Simulation summary

TaWNb$_2$Si$_4$Sb$_4$ (space group I4mm, tetragonal)
functional: SG4
volume per atom: 17.6 Å^3/atom

Ca$_3$Cu$_4$Si$_2$ (space group C2/m, monoclinic)
functional: DFT (r2SCAN)
volume per atom: 19.5 Å^3/atom

ZrRuSi (space group P$\bar{6}$2m, hexagonal)
functional: DFT (r2SCAN)
reflectance (λ = 450 nm): 52 %
reflectance (λ = 550 nm): 54 %
reflectance (λ = 633 nm): 54 %
reflectance (λ = 650 nm): 54 %

amorphous Si60Na33B7 oxide
functional: r2SCAN+rVV10
remark: a learned potential made the glass
c$_v$ (harmonic, 100 K): 0.338 J/g·K
c$_v$ (harmonic, 150 K): 0.497 J/g·K
c$_v$ (harmonic, 200 K): 0.623 J/g·K
c$_v$ (harmonic, 250 K): 0.725 J/g·K
c$_v$ (harmonic, 300 K): 0.810 J/g·K
c$_v$ (harmonic, 400 K): 0.936 J/g·K

Ba$_3$Au$_3$Zn$_8$ (space group Immm, orthorhombic)
functional: DFT (r2SCAN)
D(E$_F$) with spin-orbit interaction: 0.44 per eV per atom

Ba$_2$In$_4$Ga$_3$Bi (space group P$\bar{4}$m2, tetragonal)
functional: DFT (r2SCAN)
abs(C$_Q$) for Bi: 391 MHz
highest Bi NQR frequency: 65.1 MHz

Fe$_{10}$Si$_6$B (space group P$\bar{3}$1m, trigonal)
functional: DFT (r2SCAN)
enthalpy of formation: -0.27 eV atom⁻¹

NaPbIn$_2$Br$_6$ (space group R3, rhombohedral)
functional: r2SCAN+rVV10
net magnetization: 0.00 μB per atom

Zn$_3$Ga$_2$O$_6$ (space group R3m, rhombohedral)
functional: DFT (r2SCAN)
calculated minimum direct band gap: 1.531 eV

Na4Sr2SiP4 (space group Cc)
functional: DFT (r2SCAN)
avg. Bader charge (Na): 0.82 e
avg. Bader charge (Sr): 1.40 e
avg. Bader charge (Si): 1.70 e
avg. Bader charge (P): -1.95 e

gamma′-vanadium pentoxide (space group Pnma, orthorhombic)
functional: DFT (r2SCAN)
enthalpy of formation: -2.46 eV atom⁻¹
experiment: V2O5 (Pmmn): formation enthalpy = -1552 kJ/mol (298 K)

Li$_2$C$_6$H$_4$O$_8$S$_2$·2H$_2$O (space group P$\bar{1}$, triclinic), conduction electrons
functional: HSE06 + spin-orbit coupling
remark: The electrons are so heavy that they may hop rather than move in bands, which the calculation assumes
maximum power factor per unit relaxation time (PF/τ) at 300 K: 5.5 ×10¹⁰ W/(m K² s)
maximum power factor per unit relaxation time (PF/τ) at 600 K: 6.3 ×10¹⁰ W/(m K² s)
maximum power factor per unit relaxation time (PF/τ) at 900 K: 5.6 ×10¹⁰ W/(m K² s)